- ordered Sc0.75Ga0.25N [Pm]: PET-MAD-S 1.6 (machine-learned potential) unit cell volume 102.4 Å³, number of atoms in the cell 8
- rhodium iridium sulfide Rh2Ir3S8 [C2/m]: r²SCAN unit cell volume 442.3 Å³, number of formula units Z 2
- lithium praseodymium germanide LiPr4Ge4 [Pnma]: r²SCAN unit cell volume (36 atoms) 928.4 Å³
- MnBr2 [P-3m1]: optB86b-vdW unit cell volume (Z = 1) 78.75 Å³, volume per atom 26.25 Å³
- V-Co-Cu compound VCo5Cu2 [I4/mmm]: GGA-PBEsol (remark: doubtful) unit cell volume (Z = 2) 171.6 Å³, volume per atom 10.73 Å³
- rubidium silver mercury fluoride Rb2AgHgF6 [I4/mmm]: r²SCAN unit cell volume (Z = 2) 360.0 Å³
- magnesium lanthanum oxide Mg3La2O6 [R3m]: r2SCAN+rVV10 unit cell volume (hexagonal axes, 33 atoms) 500.1 Å³, volume per atom 15.15 Å³
- ZrSnS2Se2 [Pm]: PET-OMat-S+D3(BJ) (machine-learned potential) unit cell volume 143.3 Å³, number of formula units Z 1